{"formula": "ruthenium dioxide (110)–1L zirconium disulfide interface", "xc": "r2SCAN+rVV10", "work of separation without relaxation [J m-2]": 0.329, "vertical separation dz at the interface [Å]": 2.41, "contact work function [eV]": 5.52, "vacuum level change (sheet-covered minus bare surface) [eV]": 0.0794}
{"formula": "BiMgCsPo3", "sg": "No. 11", "xc": "r2SCAN+rVV10", "ΔE_hull [meV per atom]": 12, "E_coh [eV per atom]": 2.74, "mass density [g/cm3]": 6.57, "spin-orbit-corrected formation energy per atom [eV per atom]": -0.559}